DFT results

Q: What does r2SCAN+rVV10 give for a P6_3/mmc Ru(0001)/Fd-3m HfMo2(111) junction?
A: The work of separation W_sep is 5.48 J/m², the minimum atom–atom distance between film and substrate is 2.66 Å and the Φ(Ru) − Φ(HfMo2) is 0.411 eV.

Q: What does r2SCAN meta-GGA give for trigonal RaPtBiO6 (P312)?
A: The density of states within about 0.4 eV of the Fermi energy is 0.635 states/eV per atom.

Task: estimate the r2SCAN meta-GGA result for orthorhombic CaPtIn4 (Cmcm).
Answer: modulus of rigidity (G) 29.7 GPa, tensile modulus 77.5 GPa, Poisson's ratio 0.31, crystal density 8.14 g/cm^3, K 66.5 GPa and elastic anisotropy (universal index) 0.81

Task: estimate the PET-OMat-S (machine-learned potential) result for rhombohedral ordered In0.8Al0.2P0.2As0.8 (R3m).
Answer: lowest optical-branch frequency at the BZ center (negative for an imaginary mode) 33.95 1/cm

Q: What does r2SCAN + spin-orbit coupling give for p-type conduction in monoclinic YCuMgSe3 (P2_1/m) (remark: The undoped crystal's own electrons and holes change the coefficient by 10 μV/K or more up to 10¹⁸ per cm³ at 900 K, and the second set's often at heavier doping and lower temperature too. Those values hang on the gap, and on giving electrons and holes the same relaxation time. r2SCAN usually makes a gap too narrow)?
A: The thermoelectric power at room temperature and a carrier density of 1e+18 cm⁻³ is 577 μV K⁻¹, the thermoelectric power at room temperature and a carrier density of 1e+19 cm⁻³ is 380 μV K⁻¹, the thermoelectric power at room temperature and a carrier density of 1e+20 cm⁻³ is 187 μV K⁻¹ and the thermoelectric power at room temperature and a carrier density of 1e+21 cm⁻³ is 21 μV K⁻¹.

Task: estimate the r2SCAN meta-GGA result for the (10-10) surface of Y6Zr3NbSn6 (P312).
Answer: surface energy per unit area 1.29 J/m²

Q: What does HSE06 + spin-orbit coupling give for holes in Zr2TiNi4Sb4 (I-42m)?
A: The highest power factor normalised by the relaxation time at room temperature is 9.2 ×10¹⁰ W/(m K² s), the highest power factor normalised by the relaxation time at 600 K is 28 ×10¹⁰ W/(m K² s) and the highest power factor normalised by the relaxation time at 900 K is 48 ×10¹⁰ W/(m K² s).

Task: estimate the HSE06+D3(BJ) result for Cd(In) (site 2 of 7) in trigonal ordered In0.875Ga0.125Se0.75S0.25 (P3m1) (1 out of 21).
Answer: calculated maximum gap around the Fermi energy 0.940 eV, calculated occupied-unoccupied gap 0.000 eV and maximum local spin moment 0.101 μ_B

Task: estimate the r2SCAN meta-GGA result for tetragonal LaIr4Zn8 (I4/mmm).
Answer: modulus of rigidity (G) 57.6 GPa, tensile modulus 152 GPa, Poisson's ratio 0.32, crystal density 11.5 g/cm^3, K 142 GPa and elastic anisotropy (universal index) 1.9

Task: estimate the r2SCAN meta-GGA result for Nd3TaO7 (C2221) (at 600 K).
Answer: force from third-order IFCs as % of that from second-order IFCs at classical thermal displacements 21, % of heat-carrying phonon scattering from 4ph processes 21 and coherence contribution to lattice thermal conductivity in percent 40

Q: What does r2SCAN meta-GGA give for orthorhombic HfZr5Ru6 (Immm) (remark: metallic, and in good metals electrons carry most of the heat)?
A: The ratio of bulk modulus to shear modulus is 2.12, the longitudinal acoustic velocity is 5.64 km/s, the shear wave velocity is 3.03 km/s, the Debye sound velocity vD is 3.38 km/s, the Debye temperature is 390 K and the κ_min is 0.98 W m-1 K-1.

Q: What does r2SCAN meta-GGA give for rhombohedral Zr2TaFe8Al (R3m)?
A: The unsigned on-site spin magnetic moment (Zr, w/ SOC) is 0.56 μ_B, the unsigned on-site spin magnetic moment (Ta, w/ SOC) is 0.71 μ_B and the net spin moment with SOC is 15.25 μB per formula unit.